compound & symmetry & theory & result \\
\hline
MgNiIrAl & F-43m & r2SCAN meta-GGA & ΔE_hull 21 meV/atom; atomisation energy per atom 4.87 eV/atom; density of states at the Fermi level 0.37 per eV per atom; unenhanced Sommerfeld coefficient γ 3.52 mJ/(mol K²); ρ_calc 9.41 g/cc; formation energy per atom including spin-orbit coupling -0.589 eV/atom \\
BaPtZn2Ge & I4mm & r2SCAN meta-GGA & ΔE_hull 76 meV/atom; atomisation energy per atom 3.50 eV/atom; density of states at the Fermi level 0.38 per eV per atom; unenhanced Sommerfeld coefficient γ 4.45 mJ/(mol K²); ρ_calc 8.41 g/cc; formation energy per atom including spin-orbit coupling -0.571 eV/atom \\
Mg2VNi9 & P4/mmm & r2SCAN meta-GGA & ΔE_hull 39 meV/atom; atomisation energy per atom 4.28 eV/atom; density of states at the Fermi level 0.52 per eV per atom; unenhanced Sommerfeld coefficient γ 14.8 mJ/(mol K²); ρ_calc 7.62 g/cc \\
AuSn2Se4 & Cc & r²SCAN+rVV10 & ΔE_hull 91 meV/atom; atomisation energy per atom 3.37 eV/atom; density of states at the Fermi level 0.24 per eV per atom; unenhanced Sommerfeld coefficient γ 3.99 mJ/(mol K²); ρ_calc 6.96 g/cc; formation energy per atom including spin-orbit coupling -0.279 eV/atom \\
VMo2Cr & P4/mmm & r2SCAN meta-GGA & ΔE_hull 107 meV/atom; atomisation energy per atom 4.85 eV/atom; density of states at the Fermi level 0.47 per eV per atom; unenhanced Sommerfeld coefficient γ 4.48 mJ/(mol K²); ρ_calc 8.80 g/cc \\
VSe3 & P21/m & r²SCAN+rVV10 & ΔE_hull 48 meV/atom; atomisation energy per atom 3.86 eV/atom; density of states at the Fermi level 0.21 per eV per atom; unenhanced Sommerfeld coefficient γ 1.92 mJ/(mol K²); ρ_calc 5.48 g/cc \\
YTiZn2 & P4/mmm & r2SCAN meta-GGA & ΔE_hull 78 meV/atom; atomisation energy per atom 3.20 eV/atom; density of states at the Fermi level 0.44 per eV per atom; unenhanced Sommerfeld coefficient γ 4.16 mJ/(mol K²); ρ_calc 5.91 g/cc \\
MgV2Ga4 & I4/mmm & r2SCAN meta-GGA & ΔE_hull 0.0 meV/atom; atomisation energy per atom 3.48 eV/atom; density of states at the Fermi level 0.18 per eV per atom; unenhanced Sommerfeld coefficient γ 2.94 mJ/(mol K²); ρ_calc 6.06 g/cc \\
Ca2Zn12Ga5 & R-3m & r2SCAN meta-GGA & ΔE_hull 85 meV/atom; atomisation energy per atom 2.06 eV/atom; density of states at the Fermi level 0.20 per eV per atom; unenhanced Sommerfeld coefficient γ 8.9 mJ/(mol K²); ρ_calc 6.42 g/cc \\
CuMnSb2Se5 & Cmc21 & r²SCAN+rVV10 & ΔE_hull 49 meV/atom; atomisation energy per atom 3.34 eV/atom; density of states at the Fermi level 0.33 per eV per atom; unenhanced Sommerfeld coefficient γ 7.02 mJ/(mol K²); ρ_calc 5.85 g/cc; formation energy per atom including spin-orbit coupling -0.366 eV/atom \\
NbPt6Ga & P4/mmm & r2SCAN meta-GGA & ΔE_hull 4 meV/atom; atomisation energy per atom 6.03 eV/atom; density of states at the Fermi level 0.22 per eV per atom; unenhanced Sommerfeld coefficient γ 4.08 mJ/(mol K²); ρ_calc 18.04 g/cc; formation energy per atom including spin-orbit coupling -0.581 eV/atom \\
Cr3RhP4 & Pm & r2SCAN meta-GGA & ΔE_hull 46 meV/atom; atomisation energy per atom 4.26 eV/atom; density of states at the Fermi level 0.48 per eV per atom; unenhanced Sommerfeld coefficient γ 9.12 mJ/(mol K²); ρ_calc 5.79 g/cc \\
Hf4SnPN2 & P-6m2 & r2SCAN meta-GGA & ΔE_hull 111 meV/atom; atomisation energy per atom 6.53 eV/atom; density of states at the Fermi level 0.27 per eV per atom; unenhanced Sommerfeld coefficient γ 5.04 mJ/(mol K²); ρ_calc 11.84 g/cc; formation energy per atom including spin-orbit coupling -1.320 eV/atom \\
Ba5Sn2 & Ibam & r2SCAN meta-GGA & ΔE_hull 61 meV/atom; atomisation energy per atom 2.98 eV/atom; density of states at the Fermi level 0.17 per eV per atom; unenhanced Sommerfeld coefficient γ 2.87 mJ/(mol K²); ρ_calc 4.94 g/cc; formation energy per atom including spin-orbit coupling -0.600 eV/atom \\
Ta2Co2In & P4/mbm & r2SCAN meta-GGA & ΔE_hull 67 meV/atom; atomisation energy per atom 5.65 eV/atom; density of states at the Fermi level 0.28 per eV per atom; unenhanced Sommerfeld coefficient γ 3.35 mJ/(mol K²); ρ_calc 12.89 g/cc; formation energy per atom including spin-orbit coupling -0.103 eV/atom \\
Ag7Zn3Al2 & P-1 & r2SCAN meta-GGA & ΔE_hull 67 meV/atom; atomisation energy per atom 2.63 eV/atom; density of states at the Fermi level 0.24 per eV per atom; unenhanced Sommerfeld coefficient γ 6.8 mJ/(mol K²); ρ_calc 8.35 g/cc \\
NiIr2Pt & I-4m2 & r2SCAN meta-GGA & ΔE_hull 66 meV/atom; atomisation energy per atom 6.14 eV/atom; density of states at the Fermi level 0.79 per eV per atom; unenhanced Sommerfeld coefficient γ 7.48 mJ/(mol K²); ρ_calc 19.42 g/cc; formation energy per atom including spin-orbit coupling -0.001 eV/atom \\
Mg2Ru5SnSi2 & P4/mbm & r2SCAN meta-GGA & ΔE_hull 75 meV/atom; atomisation energy per atom 5.06 eV/atom; density of states at the Fermi level 0.61 per eV per atom; unenhanced Sommerfeld coefficient γ 14.4 mJ/(mol K²); ρ_calc 7.92 g/cc; formation energy per atom including spin-orbit coupling -0.305 eV/atom \\
Rh2ZnGa & P4/mmm & r2SCAN meta-GGA & ΔE_hull 13 meV/atom; atomisation energy per atom 4.46 eV/atom; density of states at the Fermi level 0.27 per eV per atom; unenhanced Sommerfeld coefficient γ 2.52 mJ/(mol K²); ρ_calc 10.6 g/cc \\
PdSnGe & F-43m & r2SCAN meta-GGA & ΔE_hull 124 meV/atom; atomisation energy per atom 3.96 eV/atom; density of states at the Fermi level 0.34 per eV per atom; unenhanced Sommerfeld coefficient γ 2.43 mJ/(mol K²); ρ_calc 8.06 g/cc; formation energy per atom including spin-orbit coupling -0.208 eV/atom \\
Ni9CuSi2 & P4/mmm & r2SCAN meta-GGA & ΔE_hull 34 meV/atom; atomisation energy per atom 4.85 eV/atom; density of states at the Fermi level 0.77 per eV per atom; unenhanced Sommerfeld coefficient γ 21.7 mJ/(mol K²); ρ_calc 8.52 g/cc \\
CaCuMg6O8 & P4/mmm & r2SCAN meta-GGA & ΔE_hull 97 meV/atom; atomisation energy per atom 5.07 eV/atom; density of states at the Fermi level 0.04 per eV per atom; unenhanced Sommerfeld coefficient γ 1.6 mJ/(mol K²); ρ_calc 3.93 g/cc \\
Sc3CrMn8 & P1 & r2SCAN meta-GGA & ΔE_hull 58 meV/atom; atomisation energy per atom 3.50 eV/atom; density of states at the Fermi level 0.69 per eV per atom; unenhanced Sommerfeld coefficient γ 19.6 mJ/(mol K²); ρ_calc 5.18 g/cc \\
La2RuCu & Amm2 & r2SCAN meta-GGA & ΔE_hull 64 meV/atom; atomisation energy per atom 4.71 eV/atom; density of states at the Fermi level 0.67 per eV per atom; unenhanced Sommerfeld coefficient γ 6.28 mJ/(mol K²); ρ_calc 7.72 g/cc \\